Simulation summary

Within DFT (r2SCAN), MnNiSi2 (space group Cm) is found to have a partial DOS of Mn 3d states at EF per eV and Mn atom of 0.37, a partial DOS of Ni 3d states at EF per eV and Ni atom of 0.037 and a partial DOS of Si 3p states at EF per eV and Si atom of 0.023.

Within DFT (r2SCAN), Ti5NbZn6 (space group Immm) is found to have a partial DOS of Ti 3d states at EF per eV and Ti atom of 0.87, a partial DOS of Nb 4d states at EF per eV and Nb atom of 0.86 and a partial DOS of Zn 3d states at EF per eV and Zn atom of 0.016.

La2AlSi2 (space group P4/mbm) was studied in DFT (r2SCAN), where its partial DOS of La 5d states at EF per eV and La atom equals 0.54, its partial DOS of La 4f states at EF per eV and La atom equals 0.095, its partial DOS of Al 3p states at EF per eV and Al atom equals 0.14 and its partial DOS of Si 3p states at EF per eV and Si atom equals 0.20.

Within DFT (r2SCAN), TiPd2In2 (space group Pmmn) is found to have a partial DOS of Ti 3d states at EF per eV and Ti atom of 1.24, a partial DOS of Pd 4d states at EF per eV and Pd atom of 0.19, a partial DOS of In 5s states at EF per eV and In atom of 0.030 and a partial DOS of In 5p states at EF per eV and In atom of 0.28.

PdAuIn2 (space group P-3m1) was studied in DFT (r2SCAN), where its partial DOS of Pd 4d states at EF per eV and Pd atom equals 0.16, its partial DOS of Au 5d states at EF per eV and Au atom equals 0.066, its partial DOS of In 5s states at EF per eV and In atom equals 0.090 and its partial DOS of In 5p states at EF per eV and In atom equals 0.51.

Ca2Sc3Sn4 (space group P21/c) was studied in DFT (r2SCAN), where its partial DOS of Ca 3d states at EF per eV and Ca atom equals 0.14, its partial DOS of Sc 3d states at EF per eV and Sc atom equals 0.49, its partial DOS of Sn 5s states at EF per eV and Sn atom equals 0.008 and its partial DOS of Sn 5p states at EF per eV and Sn atom equals 0.13.

filled skutterudite GdFe4P12 was studied in DFT (r2SCAN), where its partial DOS of Gd 5d states at EF per eV and Gd atom equals 0.050, its partial DOS of Gd 4f states at EF per eV and Gd atom equals 0.041, its partial DOS of Fe 3d states at EF per eV and Fe atom equals 0.68 and its partial DOS of P 3p states at EF per eV and P atom equals 0.14.

Within r2SCAN+rVV10, NiGaTe2 (space group I-42d) is found to have a partial DOS of Ni 3d states at EF per eV and Ni atom of 1.18, a partial DOS of Ga 4s states at EF per eV and Ga atom of 0.031, a partial DOS of Ga 4p states at EF per eV and Ga atom of 0.12, a partial DOS of Te 5s states at EF per eV and Te atom of 0.026 and a partial DOS of Te 5p states at EF per eV and Te atom of 0.35.

Mg3Co2Ga3 (space group Pnma) was studied in DFT (r2SCAN), where its partial DOS of Co 3d states at EF per eV and Co atom equals 0.78, its partial DOS of Ga 4s states at EF per eV and Ga atom equals 0.041 and its partial DOS of Ga 4p states at EF per eV and Ga atom equals 0.32.

Ag4SO4 (space group I-42m) was studied in DFT (r2SCAN), where its partial DOS of Ag 4d states at EF per eV and Ag atom equals 0.008, its partial DOS of S 3p states at EF per eV and S atom equals 0.001 and its partial DOS of O 2p states at EF per eV and O atom equals 0.004.

Eu2Co2O2SeS (space group P3m1) was studied in DFT (r2SCAN), where its partial DOS of Eu 5d states at EF per eV and Eu atom equals 0.036, its partial DOS of Eu 4f states at EF per eV and Eu atom equals 1.20, its partial DOS of Co 3d states at EF per eV and Co atom equals 0.13, its partial DOS of O 2p states at EF per eV and O atom equals 0.027, its partial DOS of Se 4p states at EF per eV and Se atom equals 0.016 and its partial DOS of S 3p states at EF per eV and S atom equals 0.016.

SrMgAu10 (space group Pmmm) was studied in DFT (r2SCAN), where its partial DOS of Sr 4d states at EF per eV and Sr atom equals 0.30 and its partial DOS of Au 5d states at EF per eV and Au atom equals 0.073.

Within DFT (r2SCAN), Sc4AuS2 (space group Cmcm) is found to have a partial DOS of Sc 3d states at EF per eV and Sc atom of 0.62, a partial DOS of Au 5d states at EF per eV and Au atom of 0.066 and a partial DOS of S 3p states at EF per eV and S atom of 0.037.

Within DFT (r2SCAN), SrCaIr2 (space group Amm2) is found to have a partial DOS of Sr 4d states at EF per eV and Sr atom of 0.24, a partial DOS of Ca 3d states at EF per eV and Ca atom of 0.16 and a partial DOS of Ir 5d states at EF per eV and Ir atom of 0.46.

Within DFT (r2SCAN), Pt6Cu2In (space group P42/mnm) is found to have a partial DOS of Pt 5d states at EF per eV and Pt atom of 0.56, a partial DOS of Cu 3d states at EF per eV and Cu atom of 0.17, a partial DOS of In 5s states at EF per eV and In atom of 0.095 and a partial DOS of In 5p states at EF per eV and In atom of 0.14.

Within DFT (r2SCAN), Cs3Pb4F12 (space group Im-3m) is found to have a partial DOS of Pb 6s states at EF per eV and Pb atom of 0.29, a partial DOS of Pb 6p states at EF per eV and Pb atom of 0.028 and a partial DOS of F 2p states at EF per eV and F atom of 0.13.

BaCaAu3 (space group Cmcm) was studied in DFT (r2SCAN), where its partial DOS of Ba 5d states at EF per eV and Ba atom equals 0.54, its partial DOS of Ca 3d states at EF per eV and Ca atom equals 0.36 and its partial DOS of Au 5d states at EF per eV and Au atom equals 0.039.

WCr2Rh9 (space group R3m) was studied in DFT (r2SCAN), where its partial DOS of W 5d states at EF per eV and W atom equals 0.47, its partial DOS of Cr 3d states at EF per eV and Cr atom equals 1.09 and its partial DOS of Rh 4d states at EF per eV and Rh atom equals 0.78.

Within DFT (r2SCAN), Y3ScIn12 (space group P4/mmm) is found to have a partial DOS of Y 4d states at EF per eV and Y atom of 0.57, a partial DOS of Sc 3d states at EF per eV and Sc atom of 0.77, a partial DOS of In 5s states at EF per eV and In atom of 0.13 and a partial DOS of In 5p states at EF per eV and In atom of 0.27.

Within DFT (r2SCAN), Cr5Sb4 (space group I4/m) is found to have a partial DOS of Cr 3d states at EF per eV and Cr atom of 0.53, a partial DOS of Sb 5s states at EF per eV and Sb atom of 0.027 and a partial DOS of Sb 5p states at EF per eV and Sb atom of 0.36.

HfAuIn (space group I4/mmm) was studied in DFT (r2SCAN), where its partial DOS of Hf 5d states at EF per eV and Hf atom equals 0.31, its partial DOS of Au 5d states at EF per eV and Au atom equals 0.039, its partial DOS of In 5s states at EF per eV and In atom equals 0.044 and its partial DOS of In 5p states at EF per eV and In atom equals 0.24.

Y5Mg4Zn (space group P4/mmm) was studied in DFT (r2SCAN), where its partial DOS of Y 4d states at EF per eV and Y atom equals 1.28 and its partial DOS of Zn 3d states at EF per eV and Zn atom equals 0.023.

Within DFT (r2SCAN), TiCrMn2 (space group Fm-3m) is found to have a partial DOS of Ti 3d states at EF per eV and Ti atom of 1.27, a partial DOS of Cr 3d states at EF per eV and Cr atom of 0.54 and a partial DOS of Mn 3d states at EF per eV and Mn atom of 0.59.

KCu3F9 (space group Amm2) was studied in DFT (r2SCAN), where its partial DOS of Cu 3d states at EF per eV and Cu atom equals 0.22 and its partial DOS of F 2p states at EF per eV and F atom equals 0.030.

Within DFT (r2SCAN), Ba3Zn4Al2 (space group C2/m) is found to have a partial DOS of Ba 5d states at EF per eV and Ba atom of 0.98, a partial DOS of Zn 3d states at EF per eV and Zn atom of 0.010 and a partial DOS of Al 3p states at EF per eV and Al atom of 0.53.

Within DFT (r2SCAN), La2Ga3Si (space group Pmm2) is found to have a partial DOS of La 5d states at EF per eV and La atom of 0.73, a partial DOS of La 4f states at EF per eV and La atom of 0.063, a partial DOS of Ga 4s states at EF per eV and Ga atom of 0.008, a partial DOS of Ga 4p states at EF per eV and Ga atom of 0.15 and a partial DOS of Si 3p states at EF per eV and Si atom of 0.10.

Sr5Pd2In (space group I4/mcm) was studied in DFT (r2SCAN), where its partial DOS of Sr 4d states at EF per eV and Sr atom equals 0.27, its partial DOS of Pd 4d states at EF per eV and Pd atom equals 0.045, its partial DOS of In 5s states at EF per eV and In atom equals 0.033 and its partial DOS of In 5p states at EF per eV and In atom equals 0.36.

La8FeSn2 (space group C2/m) was studied in DFT (r2SCAN), where its partial DOS of La 5d states at EF per eV and La atom equals 0.83, its partial DOS of La 4f states at EF per eV and La atom equals 0.10, its partial DOS of Fe 3d states at EF per eV and Fe atom equals 0.59, its partial DOS of Sn 5s states at EF per eV and Sn atom equals 0.021 and its partial DOS of Sn 5p states at EF per eV and Sn atom equals 0.17.

Within DFT (r2SCAN), Ba2RhPdZn6 (space group Fm-3m) is found to have a partial DOS of Ba 5d states at EF per eV and Ba atom of 0.67, a partial DOS of Rh 4d states at EF per eV and Rh atom of 0.23, a partial DOS of Pd 4d states at EF per eV and Pd atom of 0.10 and a partial DOS of Zn 3d states at EF per eV and Zn atom of 0.004.

PuZnPN (space group R-3m) was studied in DFT (r2SCAN), where its partial DOS of Pu 6d states at EF per eV and Pu atom equals 0.092, its partial DOS of Pu 5f states at EF per eV and Pu atom equals 1.91, its partial DOS of Zn 3d states at EF per eV and Zn atom equals 0.012, its partial DOS of P 3p states at EF per eV and P atom equals 0.20 and its partial DOS of N 2p states at EF per eV and N atom equals 0.062.

Sr4La2Bi3O2 (space group I4/mmm) was studied in r2SCAN+rVV10, where its partial DOS of Sr 4d states at EF per eV and Sr atom equals 0.20, its partial DOS of La 5d states at EF per eV and La atom equals 1.26, its partial DOS of La 4f states at EF per eV and La atom equals 0.16, its partial DOS of Bi 6s states at EF per eV and Bi atom equals 0.003, its partial DOS of Bi 6p states at EF per eV and Bi atom equals 0.052 and its partial DOS of O 2p states at EF per eV and O atom equals 0.050.

Within DFT (r2SCAN), Sc3NiAl5 (space group P-62m) is found to have a partial DOS of Sc 3d states at EF per eV and Sc atom of 0.48, a partial DOS of Ni 3d states at EF per eV and Ni atom of 0.22 and a partial DOS of Al 3p states at EF per eV and Al atom of 0.16.